First-principles data

We ran Boltzmann equation in PET-MAD (on a structure that the potential relaxed and DFT didn't) on Bi2Ga2Te5 (P-3m1) (temperature: 300) and found that its mean lattice thermal conductivity at 300 K by the Boltzmann equation in a learned potential is 2.80 W/(m K), its lattice thermal conductivity in its best direction at 300 K by the Boltzmann equation in a learned potential is 4.20 W/(m K), its lattice thermal conductivity in its worst direction at 300 K by the Boltzmann equation in a learned potential is 0.20 W/(m K), its ratio of the best direction's lattice thermal conductivity to the worst's at 300 K by the Boltzmann equation in a learned potential is 27.79, its mean lattice thermal conductivity with one isotope of each element at 300 K by the Boltzmann equation in a learned potential is 2.90 W/(m K) and its mean width of the phonons, as a share of their frequency, at 300 K by the Boltzmann equation in a learned potential is 1.7 %.